First-principles data

At the r2SCAN meta-GGA level, GaRuF6 in R-3 (at 600 K) shows a cubic anharmonic force as a percentage of the harmonic force at classical thermal displacements of 26, a percentage contribution of four-phonon processes to the scattering of heat-carrying phonons of 13 and a tunnelling contribution as a percentage of thermal conductivity of 10.
According to r2SCAN meta-GGA, Na2Y2O(BO3)2 in P21/c (at 300 kelvin) has a cubic anharmonic force as a percentage of the harmonic force at classical thermal displacements of 14, a percentage contribution of four-phonon processes to the scattering of heat-carrying phonons of 18 and a tunnelling contribution as a percentage of thermal conductivity of 42.
At the r2SCAN meta-GGA level, tetragonal rutile SnO2 (at 600 kelvin) shows a cubic anharmonic force as a percentage of the harmonic force at classical thermal displacements of 18, a percentage contribution of four-phonon processes to the scattering of heat-carrying phonons of 8 and a tunnelling contribution as a percentage of thermal conductivity of 1.
At the r2SCAN+U level, Cr2VO5 in I41/amd (at 300 kelvin) shows a cubic anharmonic force as a percentage of the harmonic force at classical thermal displacements of 14, a percentage contribution of four-phonon processes to the scattering of heat-carrying phonons of 6 and a tunnelling contribution as a percentage of thermal conductivity of 4.
According to r2SCAN meta-GGA, CaGe(PO4)2 in C2/c (at 300 K) has a cubic anharmonic force as a percentage of the harmonic force at classical thermal displacements of 13, a percentage contribution of four-phonon processes to the scattering of heat-carrying phonons of 11 and a tunnelling contribution as a percentage of thermal conductivity of 11.
At the r2SCAN+U level, Ca2MnZrO6 in P21/c (at 600 kelvin) shows a cubic anharmonic force as a percentage of the harmonic force at classical thermal displacements of 19, a percentage contribution of four-phonon processes to the scattering of heat-carrying phonons of 15 and a tunnelling contribution as a percentage of thermal conductivity of 26.
According to r2SCAN+U, Mn2SnO4 in Imma (at 600 kelvin) has a cubic anharmonic force as a percentage of the harmonic force at classical thermal displacements of 25, a percentage contribution of four-phonon processes to the scattering of heat-carrying phonons of 10 and a tunnelling contribution as a percentage of thermal conductivity of 9.
According to r2SCAN meta-GGA, Ru2ZrSi in Fm-3m (at 300 kelvin) has a cubic anharmonic force as a percentage of the harmonic force at classical thermal displacements of 10, a percentage contribution of four-phonon processes to the scattering of heat-carrying phonons of 6 and a tunnelling contribution as a percentage of thermal conductivity of 1.
According to r2SCAN meta-GGA, Ba3Sc2MoO9 in P-3m1 (at 300 kelvin) has a cubic anharmonic force as a percentage of the harmonic force at classical thermal displacements of 14, a percentage contribution of four-phonon processes to the scattering of heat-carrying phonons of 9 and a tunnelling contribution as a percentage of thermal conductivity of 11.
At the r2SCAN+rVV10 level, ThSnI6 in P-31c (at 300 K) shows a cubic anharmonic force as a percentage of the harmonic force at classical thermal displacements of 25, a percentage contribution of four-phonon processes to the scattering of heat-carrying phonons of 20 and a tunnelling contribution as a percentage of thermal conductivity of 35.
According to r2SCAN meta-GGA, PbBi2CdO6 in R3 (at 300 kelvin) has a cubic anharmonic force as a percentage of the harmonic force at classical thermal displacements of 17, a percentage contribution of four-phonon processes to the scattering of heat-carrying phonons of 10 and a tunnelling contribution as a percentage of thermal conductivity of 16.
At the r2SCAN meta-GGA level, CuAuS4 in P2/c (at 600 kelvin) shows a cubic anharmonic force as a percentage of the harmonic force at classical thermal displacements of 25, a percentage contribution of four-phonon processes to the scattering of heat-carrying phonons of 14 and a tunnelling contribution as a percentage of thermal conductivity of 5.
According to r2SCAN+rVV10, Ba2GeSe2S2 in P21/m (at 600 K) has a cubic anharmonic force as a percentage of the harmonic force at classical thermal displacements of 27, a percentage contribution of four-phonon processes to the scattering of heat-carrying phonons of 16 and a tunnelling contribution as a percentage of thermal conductivity of 21.
At the r2SCAN+U level, 8H hexagonal BaMnO3 (at 600 kelvin) shows a cubic anharmonic force as a percentage of the harmonic force at classical thermal displacements of 20, a percentage contribution of four-phonon processes to the scattering of heat-carrying phonons of 15 and a tunnelling contribution as a percentage of thermal conductivity of 27.
According to r2SCAN meta-GGA, LaCuO3 in Pbcm (at 300 kelvin) has a cubic anharmonic force as a percentage of the harmonic force at classical thermal displacements of 15, a percentage contribution of four-phonon processes to the scattering of heat-carrying phonons of 3 and a tunnelling contribution as a percentage of thermal conductivity of 3.
At the r2SCAN+rVV10 level, UOBr3 in P42/mnm (at 300 kelvin) shows a cubic anharmonic force as a percentage of the harmonic force at classical thermal displacements of 19, a percentage contribution of four-phonon processes to the scattering of heat-carrying phonons of 16 and a tunnelling contribution as a percentage of thermal conductivity of 5.